DFT results

formula	space group	theory	energy relative to competing phases [meV/atom]
KB2H7	P212121	r2SCAN	39